formula	symmetry	case	theory	average frequency-normalised phonon broadening at room temperature at the r2SCAN level [%]
rhombohedral PbCu9Cd3Sb3S13	R3	temperature: 300	Boltzmann equation in r²SCAN	37.1